Simulation summary

compound  space group  case  theory  remark  calculated band gap [eV]  experiment
C5H10N10O2  P-1  at 0.5 GPa  DD-RSH-CAM  -  7.13  -
Ag3In3SnS8  R-3m  -  r²SCAN  -  0.46  -
InGa4Sb5  I-4  (100) surface, 4.9 Å film  r²SCAN  doubtful: the gap is so narrow that the bands may be crossed or inverted  0.13  -
Li2Zn3Ge3O4N4  P-4  -  HSE  -  3.68  -
MnFeF6  P1  -  r²SCAN+U  -  1.61  -
GeSe2  P63mc  -  LDA  doubtful: it relaxed to a cell whose proportions differ from the given one's by over 8%  0.00  GeSe2 (amorphous): optical gap = 2.2 eV (optical absorption)
CdSb2  Pna21  -  HSE  -  1.24  -
Ba2Mn2FeCoP4  C222  at 6 GPa  PBEsol+DMFT  -  0.00  -
La4As2Se3  Immm  -  HSE  -  1.09  -
Na3Mg2RuO6  C2/m  -  HSE  -  2.90  -
FeIn3  P42/mnm  -  r²SCAN+rVV10  doubtful: a missing or small moment may come from starting with too little spin, or none  0.33  -
Zr6C  P-31m  -  HSE  -  0.00  -